Q: What does r2SCAN meta-GGA give for the 237Np Mössbauer spectrum of Na2BiNpO6 (space group P21/c)?
A: The Np Mössbauer shift δ (w.r.t. NpAl₂) is -80 mm/s.

Q: What does r2SCAN meta-GGA give for the 237Np Mössbauer spectrum of GdNpRu2 (space group P4/mmm)?
A: The Np Mössbauer shift δ (w.r.t. NpAl₂) is -36 mm/s.

Task: estimate the r2SCAN meta-GGA result for the 237Np nuclear gamma resonance (NGR) spectrum of PbNpOsO₆ (space group P3̄1c).
Answer: Np Mössbauer shift δ (w.r.t. NpAl₂) -32 mm/s